## Rb3W (Fm-3m)
PW91 results
average volume per atom: 44.2 Å3/atom